[r2SCAN] EuB6 [#221], (111)-oriented surface, terminated by 3 B, with Eu beneath: shift of the outer B atoms toward the vacuum, relative to the slab midplane = -0.18 Å
[r2SCAN] BaGe2F6 [C2/c], (11-1) surface, ending in F over Ge (out of GeF), F (out of GeF), F and Ge: shift of the outer F atoms toward the vacuum, relative to the slab midplane = -1.40 Å
[r2SCAN] CaMgOS [#29], (100)-oriented surface, Mg-terminated, with O beneath: shift of the outer Mg atoms toward the vacuum, relative to the slab midplane = -0.27 Å
[r2SCAN] K3AuSn4 [#59], (010)-oriented surface, K-terminated, with Sn beneath (remark: The ionisation energy lies outside the usual range, so it may be wrong): shift of the outer K atoms toward the vacuum, relative to the slab midplane = -0.22 Å
[r2SCAN+rVV10] Ba2NCl [#166], (0001)-oriented surface, terminated by half a plane of Cl, with Ba beneath: shift of the outer Cl atoms toward the vacuum, relative to the slab midplane = -0.28 Å
[r2SCAN] Fe3Pd4 [#12], (31-1)-oriented surface, Fe3Pd4-terminated, with Fe3Pd4 beneath: shift of the outer Pd atoms toward the vacuum, relative to the slab midplane = 0.01 Å
[r2SCAN] epsilon1-Cu3Ge [#59], (100)-oriented surface, Cu3Ge-terminated, with Cu3Ge beneath: shift of the outer Cu atoms toward the vacuum, relative to the slab midplane = 0.00 Å, shift of the outer Ge atoms toward the vacuum, relative to the slab midplane = 0.14 Å
[r2SCAN+rVV10] Ba2BiAlS5 [Cmc21], (130) surface, ending in S over 2 S and S: shift of the outer S atoms toward the vacuum, relative to the slab midplane = -0.37 Å
[r2SCAN+rVV10] K2NdP2S7 [#14], (10-3)-oriented surface, terminated by KS (out of K4S8), with half a plane of S, PS, Nd, P, half a plane of S, K3S7 (out of K4S8) and 2 S beneath: shift of the outer S atoms toward the vacuum, relative to the slab midplane = -0.13 Å, shift of the outer K atoms toward the vacuum, relative to the slab midplane = -0.42 Å
[r2SCAN+rVV10] CdI2-type SiS2 [#164], (0001)-oriented surface, S-terminated, with Si beneath: shift of the outer S atoms toward the vacuum, relative to the slab midplane = 0.00 Å
[r2SCAN] Cu2ZnSiSeS3 [#8], (010)-oriented surface, CuS-terminated, with ZnSiSeS beneath: shift of the outer S atoms toward the vacuum, relative to the slab midplane = 0.17 Å, shift of the outer Cu atoms toward the vacuum, relative to the slab midplane = -0.55 Å
[r2SCAN] Zn2Si2AsP3 [#5], (001)-oriented surface, terminated by half a plane of As, with Zn beneath: shift of the outer As atoms toward the vacuum, relative to the slab midplane = -0.21 Å
[r2SCAN] A15 Nb3Rh, (100)-oriented surface, terminated by half a plane of Nb, with Nb2Rh beneath: shift of the outer Nb atoms toward the vacuum, relative to the slab midplane = -0.20 Å
[r2SCAN] SrZn2F6 [C2/m], (20-1) surface, ending in F over Zn: shift of the outer F atoms toward the vacuum, relative to the slab midplane = -0.02 Å
[r2SCAN] double perovskite Sr2YRuO6, (010)-oriented surface, O-terminated, with O and Sr beneath: shift of the outer O atoms toward the vacuum, relative to the slab midplane = -0.35 Å
[r2SCAN] La2ZnO4 [#12], (111)-oriented surface, Zn-terminated, with O beneath: shift of the outer Zn atoms toward the vacuum, relative to the slab midplane = -0.37 Å
[r2SCAN] Pd3B [P6322], (10-11) surface, ending in half a plane of Pd over Pd and Pd: shift of the outer Pd atoms toward the vacuum, relative to the slab midplane = -0.12 Å
[r2SCAN] SrTi(PO4)2 [#12], (101)-oriented surface, terminated by 2 O, with 2 O and P beneath: shift of the outer O atoms toward the vacuum, relative to the slab midplane = -0.21 Å
[r2SCAN] ZnFeSnO4 [#74], (101)-oriented surface, terminated by half a plane of Fe, with Zn beneath: shift of the outer Fe atoms toward the vacuum, relative to the slab midplane = -0.14 Å
[r2SCAN] YNiAl4Ge2 [#166], (10-11)-oriented surface, terminated by half a plane of Y, with Al beneath: shift of the outer Y atoms toward the vacuum, relative to the slab midplane = -0.20 Å
[r2SCAN+rVV10] antiperovskite Ba3SnO, (110)-oriented surface, terminated by half a plane of Ba, with BaSnO beneath: shift of the outer Ba atoms toward the vacuum, relative to the slab midplane = -0.40 Å
[r2SCAN] BaCuScSeS2 [#63], (100)-oriented surface, BaCuScSeS2-terminated, with BaCuScSeS2 beneath: shift of the outer Ba atoms toward the vacuum, relative to the slab midplane = 0.15 Å, shift of the outer Cu atoms toward the vacuum, relative to the slab midplane = -0.22 Å, shift of the outer Sc atoms toward the vacuum, relative to the slab midplane = -0.50 Å, shift of the outer Se atoms toward the vacuum, relative to the slab midplane = 0.36 Å, shift of the outer S atoms toward the vacuum, relative to the slab midplane = -0.09 Å
[r2SCAN] EuPdIn2 [#63], (001)-oriented surface, In-terminated, with EuPd beneath: shift of the outer In atoms toward the vacuum, relative to the slab midplane = -0.07 Å
[r2SCAN] Sr3SiO5 [#130], (101)-oriented surface, terminated by half a plane of O, with O beneath: shift of the outer O atoms toward the vacuum, relative to the slab midplane = -0.57 Å